Simulation summary

Crystal; Symmetry; Case; Method; Density of states N(E) averaged over approximately EF ± 0.4 eV [states/eV per atom]
In2Al4N3As3; P3m1; -; LDA; 0.103
Ti6PtSn2; P-62m; neutral platinum-on-titanium antisite defect (14-fold site), 27-atom host supercell; HSE; 0.685